{"formula": "barium strontium manganese chloride BaSr2MnCl8", "sg": "P2/m, No. 10", "xc": "r2SCAN+U+rVV10", "NV (300 K) [per cm³]": 1.7e+20, "separation of the two highest valence bands in the VBM spin channel [eV]": 0.02, "energy separation between the spin-up and spin-down valence-band maxima [eV]": 0.59}
{"formula": "MnSnSbO6", "sg": "C2/c, No. 15", "xc": "r2SCAN+U", "NV (300 K) [per cm³]": 5.3e+19, "separation of the two highest valence bands in the VBM spin channel [eV]": 0.20, "energy separation between the spin-up and spin-down valence-band maxima [eV]": 0.20}